{"formula": "ZrGe₂SiTe₈", "sg": "C2/m", "xc": "SevenNet-0 (machine-learned potential)", "remark": "doubtful: it relaxed to a cell whose proportions differ from the given one's by over 8%", "unit cell volume [Å³]": 728.6, "number of atoms in the cell": 24}
{"formula": "TiSi", "sg": "Cmmm", "xc": "LAK", "unit cell volume [Å³]": 58.99, "number of formula units Z": 2}
{"formula": "ZnCO₃·5H₂O", "sg": "P2₁/c", "xc": "r2SCAN+rVV10", "unit cell volume (Z = 4) [Å³]": 656.0}
{"formula": "wurtzite InAs", "sg": "P63mc", "xc": "AM05", "unit cell volume (4 atoms) [Å³]": 115.5, "volume per atom [Å³]": 28.87}
{"formula": "Na3Mn2O6", "sg": "C2", "xc": "r2SCAN+U", "unit cell volume (22 atoms) [Å³]": 245.7}
{"formula": "L10 NiFe", "xc": "MACE-MPA-0 (machine-learned potential)", "unit cell volume [Å³]": 22.77, "number of formula units Z": 1}
{"formula": "KNaIn₂Br₄", "sg": "P2/m", "xc": "r2SCAN+SOC", "unit cell volume (8 atoms) [Å³]": 272.2}
{"formula": "Fe₂Ge₈As₃P₅", "sg": "P1", "xc": "PET-OMat-S (machine-learned potential)", "unit cell volume [Å³]": 334.4, "number of formula units Z": 1}